DFT results

1. CuMn(PO4)2 (space group P2_1/m), (0 1 0) slab, top layer O, then O, CuMnP2O4 and 2 O: r2SCAN meta-GGA computed band gap at the surface 0.45 eV
2. La4YAg (space group P4/mmm): r2SCAN meta-GGA bare conduction-electron plasma energy Ep 3.18 eV, minimum Drude plasma frequency over polarization directions 1.92 eV, lowest bulk plasmon energy 10.40 eV, Q_LSP (−ε′/ε″) at 633 nm 0.41, solar absorptivity of the opaque material 37 %, visible light transmittance of a 10 nm film 24 %
3. La2SeF4 (space group P4_2/mnm): r2SCAN meta-GGA zz component of the F electric-field-gradient tensor in its principal axis system -4.22 ×10²¹ V/m², EFG asymmetry (F) 0.42
4. Sc2SbS (space group R3m): r2SCAN meta-GGA zz component of the Sb electric-field-gradient tensor in its principal axis system -3.97 ×10²¹ V/m², EFG asymmetry (Sb) 0.00, size of the Sb NMR quadrupolar coupling CQ 52.2 MHz, max. NQR freq. (Sb) 15.6 MHz, zz component of the S electric-field-gradient tensor in its principal axis system -1.64 ×10²¹ V/m², EFG asymmetry (S) 0.00